r²SCAN+rVV10 predicts that CsSiH3 (space group P21/m) has a conventional cell volume (10 atoms) of 203.8 Å³.

r²SCAN+rVV10 predicts that open-framework Si (Si24) (space group Cmcm) has a conventional cell volume of 518.1 Å³, a number of atoms in the cell of 24 and a volume per atom of 21.59 Å³.

r2SCAN predicts that monoclinic Sc9O3N7 (space group Cm) has a volume of the unit cell (38 atoms) of 447.6 Å³.

r2SCAN predicts that rhombohedral Sc2NH (space group R-3m) has a unit cell volume (hexagonal axes, Z = 3) of 140.2 Å³.

r2SCAN predicts that tetragonal Ta2RhCo (space group P4/mmm) has a conventional cell volume (4 atoms) of 58.93 Å³.

PBEsol predicts that trigonal BaOs2O6 (space group P-31m) has a volume of the unit cell of 134.0 Å³, a number of atoms in the cell of 9 and a volume per atom of 14.89 Å³.

GFN1-xTB (tight binding) gives trigonal B2NAs (space group P3m1) a volume of the unit cell (4 atoms) of 39.05 Å³.

PBE0 gives monoclinic SrSi7N10 (space group Pc) a cell volume V of 424.1 Å³ and a number of formula units Z of 2.

HSE06 predicts that tetragonal MgLa2Cu3Al4 (space group P-4m2) has a cell volume V of 201.3 Å³ and a number of atoms in the cell of 10.

PET-OMAD-S (machine-learned potential) predicts that cubic CoSbS (space group P213) has a volume of the unit cell of 191.0 Å³ and a number of formula units Z of 4.

r2SCAN predicts that monoclinic Zr2Co2Ga (space group C2/c) has a unit-cell volume of 319.4 Å³ and a number of formula units Z of 4.

HSE06+D3 predicts that monoclinic Zr3S3Se2Te (space group Cm) has a unit cell volume (Z = 2) of 465.8 Å³.